CrPbF4 (No. 140) was studied in r2SCAN+U, where its convex hull distance ΔE_hull equals 38 meV atom⁻¹, its density equals 6.08 g/cm^3 and its formation energy per atom including spin-orbit coupling equals -2.583 eV per atom.

MoScO4Cl (No. 129) was studied in r2SCAN shifted to the HSE06 gap, where its E_onset (direct absorption, α = 1/μm) equals 5.10 eV, its computed optical absorption onset relative to Eg equals 0.71 eV, its E_onset (direct absorption, α = 10/μm) equals 5.21 eV, its direct-transition absorption coefficient α(589 nm) equals 0.00 per μm and its ideal solar cell efficiency η (thickness L = 0.5 μm, direct absorption) equals 0.0 %.

Within vdW-DF2, Zn2SeTe (P4/mmm) is found to have a lowest zone-centre optic mode frequency (negative when imaginary) of -94.54 cm^-1.

ordered YIn0.25Ga0.75 (No. 25) was studied in DFT-r2SCAN, where its plasma frequency equals 2.94 eV, its root mean square (RMS) electron velocity on the Fermi surface equals 3.89 ×10⁵ m/s, its resistivity–mean free path product (ρλ) equals 23.6 ×10⁻¹⁶ Ω m², its ħω_p,min equals 2.23 eV, its maximum plasma frequency equals 3.45 eV and its product of resistivity and electron mean free path along the most favourable axis equals 16.8 ×10⁻¹⁶ Ω m².

Within r2SCAN+U, RaMnPO4F2 (No. 14) is found to have a mean Bader charge on radium atoms of 1.76 e, a mean Bader charge on manganese atoms of 1.99 e, a mean Bader charge on phosphorus atoms of 3.87 e, a mean Bader charge on oxygen atoms of -1.51 e and a mean Bader charge on fluorine atoms of -0.79 e.

orthorhombic Pd7Se4(010) on TiO2(101) (P42/mnm) was studied in r2SCAN+rVV10 (remark: this method failed a lab check: work of separation), where its ideal work of separation equals 0.81 J/m^2.

Ga5PdLa3O14 (No. 150) was studied in DFT-HSE06, where its computed min. direct gap equals 3.76 eV and its computed Eg (with SOC) equals 3.57 eV.

Cs4B2S5 (No. 8) was studied in r2SCAN+rVV10 shifted to the HSE06 gap, where its E_onset (direct absorption, α = 1/μm) equals 3.61 eV, its computed optical absorption onset relative to Eg equals 0.86 eV, its E_onset (direct absorption, α = 10/μm) equals 4.21 eV, its direct-transition absorption coefficient α(589 nm) equals 0.00 per μm and its ideal solar cell efficiency η (thickness L = 0.5 μm, direct absorption) equals 1.7 %.

Within r2SCAN with HSE06 band edges, a Sn atom occupying a Sb lattice site in Ir3Ta2MgSb3 (No. 9) (Wyckoff position 4a at (0.25, 0.25, 0.26), chemical potentials most favourable to the defect) is found to have an E_form (EF at midgap) of -0.27 eV.

Within DFT-r2SCAN, NdAsO4 (I41/a) (at 600 K) is found to have a third-order anharmonic force in classically sampled thermal configurations as a percent of the harmonic force of 20, a percentage contribution of four-phonon processes to the scattering of heat-carrying phonons of 6 and a wave-like tunneling share of κL in percent of 9.

RuAgF7 (No. 14) was studied in r2SCAN+rVV10, where its Vzz(Ag) equals -16.0 ×10²¹ V/m², its asymmetry parameter of the electric field gradient at Ag equals 0.28, its Vzz(Ru) equals -3.40 ×10²¹ V/m², its asymmetry parameter of the electric field gradient at Ru equals 0.20, its Ru NQCC (absolute value) equals 37.8 MHz and its highest Ru NQR frequency equals 11.2 MHz.

ordered CaSe0.8S0.2 (No. 71) was studied in r2SCAN+rVV10 (remark: without LO-TO splitting), where its highest Γ-point phonon frequency equals 272 cm^-1.